Calculated properties

Co₃Si₅ [C2/m, No. 12], u: 8.4, double counting: fixed, bands: r2scan, kelvin: 600
functional: r2SCAN+DMFT at 600 K with U = 8.4 eV and a fixed double counting, paramagnetic
paramagnet's gap by DMFT: 0.0 eV
mass enhancement by DMFT: 1.13
electronic heat capacity coefficient γ by DMFT, per formula unit: 4.1 mJ/(mol K²)
paramagnet's largest lasting local moment along one axis by DMFT: 0.06 μB
largest instantaneous local moment along one axis by DMFT: 1.28 μB